Computed values

Q: What does GGA-PBE give for EuSnN<sub>2</sub> (space group #156) (remark: another spin order may be lower)?
A: The magnetic moment is 6.60 μB per formula unit.

Task: estimate the r²SCAN result for Sr<sub>2</sub>Pb (space group #62).
Answer: total spin moment 0.00 μB per formula unit

Task: estimate the GGA-PBE result for LiPtIn<sub>2</sub> (space group #225).
Answer: net magnetic moment per formula unit 0.00 μB

Q: What does r²SCAN+rVV10 give for Cs<sub>5</sub>AuSe<sub>2</sub> (space group #140)?
A: The magnetic moment per formula unit is 0.00 μB.

Task: estimate the r²SCAN result for RbBiCdF6 (space group P-6).
Answer: magnetic moment 0.00 μB/formula unit

Q: What does r²SCAN give for Sc<sub>5</sub>As<sub>2</sub>S (space group #62)?
A: The net magnetic moment per formula unit is 0.00 μB.

Q: What does GGA-PBE give for CsBaLuI6 (space group P-31c)?
A: The total spin moment is 0.00 μB per formula unit.

Q: What does GGA-PBE give for CsNa<sub>2</sub>Bi (space group #166)?
A: The net magnetic moment per formula unit is 0.00 μB.